## CuGeON (Pmc21)
r²SCAN results
largest Pockels coefficient: 1.21 pm/V
largest n3r: 14.0 pm/V
largest n3r over the permittivity along the field: 1.96 pm/V